Simulation summary

crystal  space group  method  remark  result
CoRh2Zn  P4/mmm  DFT-r2SCAN  -  total magnetic moment 3.85 μB/formula unit
ThGaSi  I41md  DFT-r2SCAN  -  magnetic moment 0.00 μB/formula unit
CsMnCrBr6  R3  r2SCAN+U+rVV10  -  net magnetic moment 8.00 μB per formula unit
Ti2Cl3I3  Pm  PBE+D3(BJ)  -  total magnetic moment per formula unit 0.26 μB
Cr2AsPS8  Cm  SCAN+rVV10  another spin order may be lower  magnetic moment per formula unit 6.0 μB
Mn2Co3Ge  P63/mmc  DFT-PBEsol  -  net moment per formula unit 9.92 μB
Cu11V6O26  P-1  r2SCAN+U  -  magnetic moment per formula unit 0.00 μB
CoNi2Bi2S2  I212121  r2SCAN+rVV10  the magnetic order is undecided  magnetic moment 0.92 μB per formula unit
C15 Laves phase BaPd2  -  r2SCAN+rVV10  -  total magnetic moment 0.00 μB/formula unit
Re2OsC  P-6m2  DFT-r2SCAN  -  magnetic moment 0.00 μB/formula unit
ReO3  Cmcm  DFT-PBE  -  total spin moment 0.00 μB/formula unit
ThHgPb  P4/nmm  DFT-PBEsol  -  total magnetic moment 0.00 μB per formula unit
EuMnIn4  Pmma  PBE+U  another spin order may be lower  net magnetic moment 4.33 μB per formula unit
MnPtF6  R-3  HISS  -  magnetic moment 0.00 μB/formula unit
Eu2AlVO6  Fm-3m  DFT-r2SCAN  -  total magnetic moment per formula unit 14.0 μB
(BF3)(SOF2)(CF4)2  P1  r2SCAN+D4  -  total spin moment 0.00 μB per formula unit
Zr25Pd27Sn26  R3  DFT-r2SCAN  the magnetic order is undecided  total spin moment 0.00 μB/formula unit
KFeAsO4  P212121  DFT-r2SCAN  -  magnetic moment 0.00 μB per formula unit
Ce2(CN2)NCl  Cmmm  DFT-r2SCAN  -  magnetic moment per formula unit 2.00 μB
C10H24Mn2O14  P-1  r2SCAN+rVV10  -  net moment per formula unit 0.00 μB
SrCu(OH)4·H2O  P2/c  DFT-r2SCAN  -  total magnetic moment 0.00 μB per formula unit
FeAlF5  Immm  r2SCAN+U  -  magnetic moment per formula unit 0.00 μB
Ba2EuNiTa2O9  P-3m1  r2SCAN+U  the magnetic order is undecided  total magnetization 0.00 μB per formula unit
LiReBr6  C2/m  r2SCAN+rVV10  -  total magnetic moment 2.0 μB/formula unit
Ca3CrN3  Cmcm  DFT-r2SCAN  -  total spin moment 0.00 μB per formula unit
MgV3O8  C2/c  r2SCAN+U  -  magnetic moment 0.00 μB per formula unit
Hf3V3GeSi2  P-62m  DFT-r2SCAN  another spin order may be lower  net moment per formula unit 4.61 μB
KSrAs  P63/mmc  optB86b-vdW  -  magnetic moment 0.00 μB per formula unit
LaBiGeO6  P312  DFT-r2SCAN  -  magnetic moment 0.00 μB per formula unit
BaPtBr4  I4/mcm  rev-vdW-DF2  -  total spin moment 0.00 μB/formula unit
Pb2Al2O5  Pbam  DFT-r2SCAN  -  total magnetization 0.00 μB per formula unit
o-LuMnO3  -  r2SCAN+U  -  magnetic moment per formula unit 4.0 μB